Calculated properties

Q: What does HSE06 give for Cd2Be4Se5S (space group P1)?
A: The unit cell volume is 237.5 Å³ and the number of formula units Z is 1.

Task: estimate the AM05 result for Co4RuWSi4 (space group Cmmm).
Answer: unit cell volume (Z = 2) 242.4 Å³ and volume per atom 12.12 Å³

Task: estimate the PET-OMat-S (machine-learned potential) result for rock-salt calcium selenide (space group Fm-3m).
Answer: unit cell volume 212.6 Å³ and number of formula units Z 4

Task: estimate the optB88-vdW result for FeCo2Ni (space group P4/mmm).
Answer: unit cell volume 44.16 Å³ and number of formula units Z 1

Task: estimate the LDA result for AuCuSn2 (space group Pmma).
Answer: unit cell volume (8 atoms) 161.4 Å³

Q: What does r2SCAN give for VIrNiSi3 (space group R3m)?
A: The unit cell volume (hexagonal axes) is 257.3 Å³, the number of formula units Z is 3 and the volume per atom is 14.30 Å³.

Q: What does Stillinger-Weber (force field) give for Zn5Te3Se2 (space group C2)?
A: The unit cell volume is 522.1 Å³, the number of formula units Z is 2 and the volume per atom is 26.10 Å³.

Task: estimate the r2SCAN result for Ti3WGe4Sb4 (space group P4mm).
Answer: unit cell volume (12 atoms) 222.5 Å³

Task: estimate the r2SCAN+rVV10 result for C6H12BNO6 (space group C222_1).
Answer: unit cell volume (Z = 4) 898.6 Å³

Q: What does LDA give for TlGaPAs (space group R3m)?
A: The unit cell volume (hexagonal axes) is 292.4 Å³ and the number of formula units Z is 3.

Q: What does r2SCAN give for CsYBiH (space group P3m1)?
A: The unit cell volume is 155.1 Å³ and the number of formula units Z is 1.

Q: What does MACE-MPA-0 (machine-learned potential) give for Hg2Cd3Se4Te (space group Imm2)?
A: The unit cell volume is 636.4 Å³ and the number of atoms in the cell is 20.

Task: estimate the PET-MAD-S 1.6 (machine-learned potential) result for Cu2MgSnS4 (space group I-42m).
Answer: unit cell volume (Z = 2) 330.4 Å³

Q: What does r2SCAN give for Sc2HfIr (space group Cmcm)?
A: The unit cell volume (Z = 4) is 334.9 Å³.

Q: What does r2SCAN+rVV10 give for La6Rh2IrTe3 (space group C2/m)?
A: The unit cell volume (24 atoms) is 716.9 Å³.

Q: What does PBEsol give for hexagonal close-packed titanium?
A: The unit cell volume is 33.26 Å³ and the number of atoms in the cell is 2.

Task: estimate the PET-OMat-S (machine-learned potential) result for AgPdSn (space group I4/mmm).
Answer: unit cell volume (12 atoms) 231.3 Å³

Task: estimate the r2SCAN result for Cu3TcCl8 (space group C2).
Answer: unit cell volume (24 atoms) 519.1 Å³

Task: estimate the SevenNet-0 (machine-learned potential) result for K2NiF4-type potassium tetrafluoromanganate(II).
Answer: unit cell volume (14 atoms) 242.7 Å³

Q: What does r2SCAN+U give for Mg30CoAlO32 (space group P4/mmm)?
A: The unit cell volume is 593.3 Å³, the number of atoms in the cell is 64 and the volume per atom is 9.270 Å³.

Q: What does MS0 give for Mg2LaBiO6 (space group R3)?
A: The unit cell volume (hexagonal axes, Z = 3) is 378.7 Å³.

Q: What does r2SCAN give for KLi2SrH5 (space group P4/mmm)?
A: The unit cell volume (Z = 1) is 124.4 Å³.

Task: estimate the r2SCAN result for Ag2Si (space group Fm-3m).
Answer: unit cell volume (12 atoms) 218.4 Å³

Q: What does r2SCAN give for Sr2CoB10 (space group Pbam)?
A: The unit cell volume is 273.8 Å³, the number of formula units Z is 2 and the volume per atom is 10.53 Å³.

Task: estimate the GFN1-xTB (tight binding) result for InGa5BAs7 (space group R3m).
Answer: unit cell volume (hexagonal axes, 42 atoms) 947.3 Å³

Q: What does PET-OMat-S (machine-learned potential) give for Tl2MnGeTe4 (space group I-42m)?
A: The unit cell volume (Z = 2) is 522.1 Å³ and the volume per atom is 32.63 Å³.

Q: What does SevenNet-0 (machine-learned potential) give for NiAgIr2 (space group P4mm)?
A: The unit cell volume (Z = 1) is 57.20 Å³.

Task: estimate the HSE06 result for Ti4AlN3 (space group P63/mmc).
Answer: unit cell volume (Z = 2) 177.2 Å³

Q: What does PBEsol give for Fe9PtNi2 (space group P4/mmm)?
A: The unit cell volume (12 atoms) is 138.8 Å³ and the volume per atom is 11.57 Å³.

Task: estimate the r2SCAN result for Sr2Rh (space group Fm-3m).
Answer: unit cell volume 386.9 Å³, number of atoms in the cell 12 and volume per atom 32.24 Å³

Task: estimate the r2SCAN result for Ba4Tl3InAs4 (space group Cm).
Answer: unit cell volume (24 atoms) 817.6 Å³ and volume per atom 34.07 Å³

Task: estimate the vdW-DF-cx result for nickel (space group Fm-3m).
Answer: unit cell volume 41.81 Å³ and number of atoms in the cell 4